κ-gallium oxide (Pna2₁), Ga and O on each other's sites, charge: 0; r²SCAN (remark: ends as another defect, in which an exchanged atom lies far from the site that it was given); energy to exchange two nearby atoms 9.32 eV
Pt9Sn2Sb (P4/mmm); r²SCAN; electrons per atom (filled shells, Pt 5d) 9.1; band centre from the Fermi level (filled shells, Pt 5d) -3.74 eV; electrons per atom (filled shells, Sn 5s) 1.4; band centre from the Fermi level (filled shells, Sn 5s) -8.70 eV; electrons per atom (filled shells, Sn 5p) 2.5; band centre from the Fermi level (filled shells, Sn 5p) -5.73 eV
LaAs2 (Cc), S on As's site, site 4a at 0.2 0.38 0.1, in the growth that favours it most; r²SCAN with HSE06 band edges (remark: further charges may be stable); formation energy with Fermi level at valence band top (charge +1) -0.01 eV; formation energy with Fermi level at valence band top (charge 0) 1.03 eV
C₇H₆BrN₃O (P1̄); r²SCAN+rVV10; hole mass (at 22° from a) 1.5 m_e; hole mass (at 15° from [1−10]) 2.1 m_e; hole mass (at 15° from the normal to the ab plane) 7.2 m_e
YNb2Fe2 (I4/mmm); r²SCAN; net moment 0.00 μB per atom
InP(110) on a ScAlN₂(010) [wurtzite (10-10)] substrate; r²SCAN+rVV10; work of separation 1.32 J/m²; shortest distance across 2.21 Å; interface dipole 2.27 eV
LiUN₂ (I4₁/amd), (001) facet, film thickness 16.5 Å; PBEsol+SOC (remark: doubtful); work function 1.93 eV
F-43m InAs(100) on P63/mmc YCuO2(11-22); r²SCAN+rVV10; work of separation 0.91 J/m²; shortest distance across 2.21 Å; interface dipole 0.97 eV
LiHoW₂O₈ (P2/c); HSE (remark: 4f levels left out); calculated least direct gap 5.21 eV
c-BN(001)/Hf₃Ge₂ interface; r²SCAN; interface energy 2.78 J/m²
TlHgIF2 (P21/m); r²SCAN+rVV10; mean electron mass 0.57 electron masses
Ca3Ni3Cu (Cmcm); r²SCAN; width of hyperbolic range 0.00 eV; mean interband ε2 from 800 to 2500 nm 31